First-principles data

## ZrRhAs (Pnma)
r²SCAN results
cell volume V: 198.1 Å³
number of atoms in the cell: 12

## AlIn3N4 (P-43m)
vdW-DF results
cell volume V: 121.9 Å³
number of atoms in the cell: 8
volume per atom: 15.24 Å³

## W4S4Te3Se (Cm)
rev-vdW-DF2 results
cell volume V: 502.0 Å³
number of atoms in the cell: 24
volume per atom: 20.92 Å³

## In4Ga2Te3Se3 (P3m1)
r2SCAN+D3(BJ) results
cell volume V: 370.1 Å³
number of atoms in the cell: 12